{"compound": "Cs2RbInP2", "space_group": "Ibam", "system": "C-for-P substitution (C_P), in the growth that favours it most", "method": "r²SCAN+rVV10 with HSE06 band edges", "E_f(q = +3, EF = E_VBM) [eV]": 2.63, "E_f(q = +2, EF = E_VBM) [eV]": 2.40, "E_f(q = +1, EF = E_VBM) [eV]": 2.79, "E_f(q = 0, EF = E_VBM) [eV]": 3.51, "E_f(q = -1, EF = E_VBM) [eV]": 5.22}
{"compound": "KNa2O(OH)", "space_group": "I4mm", "system": "native H interstitial (H_i), in the growth that favours it most", "method": "r²SCAN with HSE06 band edges", "remark": "further charges may be stable", "E_f(q = +1, EF = E_VBM) [eV]": -1.77, "E_f(q = -1, EF = E_VBM) [eV]": 4.51}
{"compound": "ZnSnP14", "space_group": "Pnma", "system": "H interstitial defect (H_i), in the growth that favours it most", "method": "r²SCAN with HSE06 band edges", "E_f(q = +1, EF = E_VBM) [eV]": 0.22, "E_f(q = 0, EF = E_VBM) [eV]": 2.02, "E_f(q = -1, EF = E_VBM) [eV]": 3.02}
{"compound": "ZnInAlO4", "space_group": "Cmcm", "system": "Al monovacancy (V_Al), in the growth that favours it most", "method": "r²SCAN with HSE06 band edges", "E_f(q = +3, EF = E_VBM) [eV]": 3.25, "E_f(q = +1, EF = E_VBM) [eV]": 3.61, "E_f(q = -3, EF = E_VBM) [eV]": 8.80}
{"compound": "AgZnGaS3", "space_group": "Cm", "system": "Zn vacancy, in the growth that favours it most", "method": "r²SCAN with HSE06 band edges", "remark": "further charges may be stable", "E_f(q = -1, EF = E_VBM) [eV]": 1.77, "E_f(q = -2, EF = E_VBM) [eV]": 2.64}
{"compound": "Ca5Al2P6", "space_group": "Pbam", "system": "P vacancy, site 4h at 0.01 0.41 0.5, in the growth that favours it most", "method": "r²SCAN with HSE06 band edges", "remark": "further charges may be stable", "E_f(q = +1, EF = E_VBM) [eV]": 0.60, "E_f(q = 0, EF = E_VBM) [eV]": 1.26, "E_f(q = -1, EF = E_VBM) [eV]": 2.28}
{"compound": "Ag2BiO3", "space_group": "Pnn2", "system": "N-for-O substitution (N_O), site 4c at 0.2 0.82 0.82, in equilibrium with the phases into which the crystal would decompose", "method": "r²SCAN with HSE06 band edges", "E_f(q = +3, EF = E_VBM) [eV]": 3.58, "E_f(q = +2, EF = E_VBM) [eV]": 3.75, "E_f(q = +1, EF = E_VBM) [eV]": 4.43, "E_f(q = 0, EF = E_VBM) [eV]": 5.05, "E_f(q = -1, EF = E_VBM) [eV]": 5.26}
{"compound": "chalcopyrite CuGaTe2", "space_group": "I-42d", "system": "Te on Ga's site, in the growth that favours it most", "method": "r²SCAN+rVV10 with HSE06 band edges", "E_f(q = +1, EF = E_VBM) [eV]": 1.25, "E_f(q = 0, EF = E_VBM) [eV]": 1.61, "E_f(q = -1, EF = E_VBM) [eV]": 2.35, "E_f(q = -2, EF = E_VBM) [eV]": 3.59, "E_f(q = -3, EF = E_VBM) [eV]": 4.89}
{"compound": "TeSe2", "space_group": "R-3m", "system": "Nb-for-Te substitution (Nb_Te), in the growth that favours it most", "method": "r²SCAN+rVV10 with HSE06 band edges", "E_f(q = +1, EF = E_VBM) [eV]": 0.03, "E_f(q = 0, EF = E_VBM) [eV]": 0.44}
{"compound": "MgCoBO4", "space_group": "Pnma", "system": "Be-for-B substitution (Be_B), in the growth that favours it most", "method": "r²SCAN with HSE06 band edges", "E_f(q = -1, EF = E_VBM) [eV]": 3.12}
{"compound": "TlAgTe", "space_group": "Pnma", "system": "Te-on-Tl antisite (Te_Tl), in the growth that favours it most", "method": "r²SCAN+rVV10 with HSE06 band edges", "E_f(q = +1, EF = E_VBM) [eV]": 0.78, "E_f(q = -1, EF = E_VBM) [eV]": 1.22}
{"compound": "pyrite-type CdS2", "space_group": "Pa-3", "system": "Br-for-S substitution (Br_S), in the growth that favours it most", "method": "r²SCAN with HSE06 band edges", "E_f(q = +1, EF = E_VBM) [eV]": 1.44, "E_f(q = 0, EF = E_VBM) [eV]": 1.55, "E_f(q = -1, EF = E_VBM) [eV]": 2.25}
{"compound": "Ba2BiTaO6", "space_group": "C2/m", "system": "O vacancy, site 8j at 0.03 0.27 0.31, in the growth that favours it most", "method": "r²SCAN with HSE06 band edges", "remark": "further charges may be stable; The perfect crystal gains by a distortion that a defect or a carrier set off in another calculation, so it is probably unstable at 0 K, and these numbers are for the undistorted form", "E_f(q = +2, EF = E_VBM) [eV]": -1.87, "E_f(q = +1, EF = E_VBM) [eV]": 0.47, "E_f(q = 0, EF = E_VBM) [eV]": 2.46}
{"compound": "skutterudite CoAs3", "space_group": "Im-3", "system": "Co vacancy, in the growth that favours it most", "method": "r²SCAN with HSE06 band edges", "remark": "further charges may be stable", "E_f(q = -2, EF = E_VBM) [eV]": 2.27}
{"compound": "Cd4OS3", "space_group": "Pmn21", "system": "V on Cd's site, site 2a at 0 0.82 0.45, in the growth that favours it most", "method": "r²SCAN with HSE06 band edges", "remark": "further charges may be stable", "E_f(q = +2, EF = E_VBM) [eV]": -0.21, "E_f(q = +1, EF = E_VBM) [eV]": 0.51}
{"compound": "ordered Cd0.25Zn0.75O", "space_group": "Pmn21", "system": "Cd monovacancy (V_Cd), in the growth that favours it most", "method": "r²SCAN with HSE06 band edges", "E_f(q = +2, EF = E_VBM) [eV]": 3.75, "E_f(q = +1, EF = E_VBM) [eV]": 4.07, "E_f(q = -1, EF = E_VBM) [eV]": 4.82, "E_f(q = -2, EF = E_VBM) [eV]": 6.03}
{"compound": "HgZn2Te3", "space_group": "Cc", "system": "native Zn interstitial (Zn_i), in the growth that favours it most", "method": "r²SCAN+rVV10 with HSE06 band edges", "remark": "further charges may be stable", "E_f(q = +2, EF = E_VBM) [eV]": 0.58}
{"compound": "CaZn2Sb2", "space_group": "P-3m1", "system": "Ca monovacancy (V_Ca), in the growth that favours it most", "method": "r²SCAN+rVV10 with HSE06 band edges", "E_f(q = 0, EF = E_VBM) [eV]": 0.43, "E_f(q = -1, EF = E_VBM) [eV]": 0.44, "E_f(q = -2, EF = E_VBM) [eV]": 0.48}
{"compound": "SrCa5S6", "space_group": "C2/m", "system": "Sr monovacancy (V_Sr), in the growth that favours it most", "method": "r²SCAN with HSE06 band edges", "E_f(q = +4, EF = E_VBM) [eV]": 1.83, "E_f(q = +3, EF = E_VBM) [eV]": 1.81, "E_f(q = +2, EF = E_VBM) [eV]": 1.64, "E_f(q = +1, EF = E_VBM) [eV]": 2.61, "E_f(q = 0, EF = E_VBM) [eV]": 3.28, "E_f(q = -1, EF = E_VBM) [eV]": 3.53}
{"compound": "ScSb3Te6", "space_group": "R-3m", "system": "Te monovacancy (V_Te), site 6c at 0 0 0.21, in the growth that favours it most", "method": "r²SCAN+rVV10 with HSE06 band edges", "remark": "further charges may be stable", "E_f(q = +2, EF = E_VBM) [eV]": 0.19, "E_f(q = 0, EF = E_VBM) [eV]": 1.33}
{"compound": "Li2CdSiS4", "space_group": "Pmn21", "system": "Cd monovacancy (V_Cd), in the growth that favours it most", "method": "r²SCAN with HSE06 band edges", "remark": "further charges may be stable", "E_f(q = +4, EF = E_VBM) [eV]": 1.08, "E_f(q = +2, EF = E_VBM) [eV]": 0.25, "E_f(q = 0, EF = E_VBM) [eV]": 1.98, "E_f(q = -1, EF = E_VBM) [eV]": 3.36, "E_f(q = -2, EF = E_VBM) [eV]": 5.16}
{"compound": "Y3BiSe6", "space_group": "P21/m", "system": "Y monovacancy (V_Y), site 2e at 0.34 0.25 0.92, in the growth that favours it most", "method": "r²SCAN+rVV10 with HSE06 band edges", "remark": "further charges may be stable", "E_f(q = +3, EF = E_VBM) [eV]": 0.49, "E_f(q = +1, EF = E_VBM) [eV]": 1.28, "E_f(q = 0, EF = E_VBM) [eV]": 2.69, "E_f(q = -1, EF = E_VBM) [eV]": 2.81, "E_f(q = -3, EF = E_VBM) [eV]": 4.05}
{"compound": "La4Bi2S9", "space_group": "Pnma", "system": "interstitial La, in the growth that favours it most", "method": "r²SCAN+rVV10 with HSE06 band edges", "remark": "further charges may be stable", "E_f(q = +3, EF = E_VBM) [eV]": 0.13, "E_f(q = +2, EF = E_VBM) [eV]": 1.69, "E_f(q = +1, EF = E_VBM) [eV]": 3.33, "E_f(q = 0, EF = E_VBM) [eV]": 5.01}
{"compound": "Cu2HgSiTeS3", "space_group": "Cm", "system": "F-for-Te substitution (F_Te), in the growth that favours it most", "method": "r²SCAN with HSE06 band edges", "E_f(q = +1, EF = E_VBM) [eV]": 0.09, "E_f(q = 0, EF = E_VBM) [eV]": 1.01, "E_f(q = -1, EF = E_VBM) [eV]": 1.65}
{"compound": "Ba2Mg3F10", "space_group": "C2/m", "system": "interstitial H, in the growth that favours it most", "method": "r²SCAN with HSE06 band edges", "E_f(q = +1, EF = E_VBM) [eV]": -3.57, "E_f(q = -1, EF = E_VBM) [eV]": 8.84}
{"compound": "β-Ga2O3", "system": "F-for-O substitution (F_O), site 4i at 0.16 0 0.61, in the growth that favours it most", "method": "r²SCAN with HSE06 band edges", "E_f(q = +1, EF = E_VBM) [eV]": -3.01, "E_f(q = 0, EF = E_VBM) [eV]": 1.14}
{"compound": "BaSr2As2", "space_group": "P-3m1", "system": "Co-for-Sr substitution (Co_Sr), in the growth that favours it most", "method": "r²SCAN+rVV10 with HSE06 band edges", "E_f(q = +3, EF = E_VBM) [eV]": 1.79, "E_f(q = +2, EF = E_VBM) [eV]": 1.70, "E_f(q = +1, EF = E_VBM) [eV]": 1.60, "E_f(q = 0, EF = E_VBM) [eV]": 2.20, "E_f(q = -1, EF = E_VBM) [eV]": 3.53, "E_f(q = -2, EF = E_VBM) [eV]": 5.95}
{"compound": "Ba4La3F17", "space_group": "P1", "system": "Zr-for-La substitution (Zr_La), site 1a at 0.2 0.89 0.35, in the growth that favours it most", "method": "r²SCAN with HSE06 band edges", "E_f(q = +1, EF = E_VBM) [eV]": -5.62, "E_f(q = 0, EF = E_VBM) [eV]": 0.77, "E_f(q = -2, EF = E_VBM) [eV]": 15.53, "E_f(q = -3, EF = E_VBM) [eV]": 23.34}
{"compound": "Ba3SrZn2W2O12", "space_group": "R3m", "system": "Sr monovacancy (V_Sr), in the growth that favours it most", "method": "r²SCAN with HSE06 band edges", "remark": "further charges may be stable", "E_f(q = +4, EF = E_VBM) [eV]": 2.23, "E_f(q = +2, EF = E_VBM) [eV]": 2.27, "E_f(q = +1, EF = E_VBM) [eV]": 3.45, "E_f(q = 0, EF = E_VBM) [eV]": 4.43, "E_f(q = -2, EF = E_VBM) [eV]": 6.03}
{"compound": "1T-HfSe2", "space_group": "P-3m1", "system": "H interstitial defect (H_i), in the growth that favours it most", "method": "r²SCAN+rVV10 with HSE06 band edges", "E_f(q = +1, EF = E_VBM) [eV]": 0.90, "E_f(q = -1, EF = E_VBM) [eV]": 2.42}
{"compound": "Ca3N2", "space_group": "R-3c", "system": "P-for-N substitution (P_N), in the growth that favours it most", "method": "r²SCAN with HSE06 band edges", "E_f(q = +2, EF = E_VBM) [eV]": 1.60, "E_f(q = +1, EF = E_VBM) [eV]": 1.24, "E_f(q = 0, EF = E_VBM) [eV]": 1.46}
{"compound": "rutile SnO2", "space_group": "P42/mnm", "system": "Ru on Sn's site, in the growth that favours it most", "method": "r²SCAN with HSE06 band edges", "E_f(q = +2, EF = E_VBM) [eV]": -1.67, "E_f(q = +1, EF = E_VBM) [eV]": -1.27, "E_f(q = 0, EF = E_VBM) [eV]": 0.42, "E_f(q = -1, EF = E_VBM) [eV]": 3.82}